DFT results

| Compound | Space group | Theory | Remark | Result |
|---|---|---|---|---|
| AgCo4Ru3 | P1, No. 1 | DFT (PBEsol) | - | conventional cell volume (Z = 1) 98.85 Å³ |
| CaCdCu4O6 | Pmm2, No. 25 | SevenNet-l3i5 (machine-learned potential) | - | unit cell volume 151.4 Å³; number of atoms in the cell 12; volume per atom 12.62 Å³ |
| H5Na3Ni | I4mm, No. 107 | r2SCAN meta-GGA | - | volume of the conventional unit cell (18 atoms) 195.1 Å³ |
| CaTiO3 | R3m | rigid-ion Morse (force field) | doubtful | unit-cell volume (hexagonal axes) 170.9 Å³; number of formula units Z 3 |
| Hf4S7Se | R3m, No. 160 | DFT (PBE) | - | unit cell volume (hexagonal axes) 856.2 Å³; number of atoms in the cell 36 |
| ReSeTe | P-6m2, No. 187 | rev-vdW-DF2 | - | unit cell volume (6 atoms) 136.7 Å³; volume per atom 22.78 Å³ |
| AlAs6Ga6Sb | Cm, No. 8 | GFN1-xTB (tight binding) | - | unit cell volume (28 atoms) 681.8 Å³; volume per atom 24.35 Å³ |
| Be8CsHf8Te8 | P2/m, No. 10 | r²SCAN+rVV10 | - | unit cell volume (25 atoms) 617.2 Å³ |
| CoHf3Ru2 | P4/mmm, No. 123 | r2SCAN meta-GGA | - | cell volume 98.15 Å³; number of formula units Z 1 |
| GeMgSe3 | R-3, No. 148 | DFT-LDA | - | volume of the conventional unit cell (hexagonal axes) 657.8 Å³; number of atoms in the cell 30 |
| Cu2FeSe4Si | I-42m, No. 121 | r2SCAN meta-GGA | - | unit cell volume (Z = 2) 336.8 Å³ |
| AgLiTe4Y2 | P3m1, No. 156 | HSE06 hybrid DFT | - | unit-cell volume (8 atoms) 243.0 Å³; volume per atom 30.37 Å³ |
| WMoSe2S2 | P-6m2 | r²SCAN+D4 | - | cell volume V 116.7 Å³; number of atoms in the cell 6; volume per atom 19.45 Å³ |
| In5Al2Sb7 | R3m | MACE-MPA-0 (machine-learned potential) | - | unit cell volume (hexagonal axes, Z = 3) 1439 Å³ |
| beta-brass (CuZn) | Pm-3m, No. 221 | DFT (PBEsol) | - | unit cell volume (2 atoms) 24.69 Å³; volume per atom 12.35 Å³ |
| AlCdMg6 | P4/mmm, No. 123 | r2SCAN meta-GGA | - | volume of the conventional unit cell (8 atoms) 167.9 Å³; volume per atom 20.99 Å³ |